First-principles data

Q: What does r2SCAN+rVV10 give for C16H13NO (space group P-1)?
A: The volume of the unit cell (62 atoms) is 561.7 Å³.

Q: What does PBEsol give for AlGaN2 (space group P3m1)?
A: The conventional cell volume is 44.78 Å³, the number of formula units Z is 1 and the volume per atom is 11.19 Å³.

Task: estimate the rev-vdW-DF2 result for ordered Cs0.5RbK0.5S (space group P-4m2).
Answer: cell volume (6 atoms) 232.2 Å³

Task: estimate the SevenNet-l3i5 (machine-learned potential) result for SrZrP2O8 (space group C2/m).
Answer: cell volume 350.4 Å³, number of formula units Z 2 and volume per atom 14.60 Å³

Task: estimate the r2SCAN result for Na2PbIn2O6 (space group C2/m).
Answer: cell volume V 306.7 Å³, number of atoms in the cell 22 and volume per atom 13.94 Å³

Q: What does SevenNet-0 (machine-learned potential) give for ScInGa2O6 (space group R3)?
A: The conventional cell volume (hexagonal axes) is 338.2 Å³, the number of formula units Z is 3 and the volume per atom is 11.27 Å³.

Q: What does r2SCAN+D3(BJ) give for C18H8B2N4O4 (space group P-1)?
A: The unit cell volume (36 atoms) is 398.9 Å³.

Q: What does r2SCAN+rVV10 give for C54-TiSi2?
A: The unit cell volume is 333.2 Å³ and the number of atoms in the cell is 24.

Q: What does r2SCAN+rVV10 give for Tl2Hg3Te4 (space group C2/c)?
A: The unit cell volume is 1165 Å³ and the number of formula units Z is 4.

Task: estimate the r2SCAN result for CaAl3 (space group Pmmn).
Answer: conventional cell volume 170.7 Å³ and number of atoms in the cell 8

Task: estimate the HSE06 result for Tl2Au2Se3S (space group Amm2).
Answer: unit cell volume 444.8 Å³ and number of formula units Z 2

Task: estimate the r2SCAN result for Ni8Si2P (space group C2/m).
Answer: volume of the unit cell 238.0 Å³ and number of formula units Z 2

Q: What does r2SCAN give for tetragonal SrHfO3 (space group I4/mcm)?
A: The cell volume V (20 atoms) is 273.6 Å³.

Q: What does MS-PBEl give for Mg2Cu3As (space group R-3m)?
A: The volume of the unit cell (hexagonal axes) is 267.7 Å³, the number of formula units Z is 3 and the volume per atom is 14.87 Å³.

Q: What does BEEF-vdW give for Ti5Pd (space group Cmmm)?
A: The volume of the unit cell (Z = 2) is 199.6 Å³ and the volume per atom is 16.63 Å³.

Q: What does PBE give for HoAu3 (space group Pm-3m)?
A: The unit cell volume is 81.72 Å³ and the number of atoms in the cell is 4.